Compound  Symmetry  Theory  Result
K4CuAgSb2  C2/m  SevenNet-l3i5 (machine-learned potential)  volume of the conventional unit cell 546.9 Å³; number of formula units Z 2; volume per atom 34.18 Å³
Ga3Al3TeSe2S3  P31m  rVV10  conventional cell volume (12 atoms) 300.1 Å³; volume per atom 25.01 Å³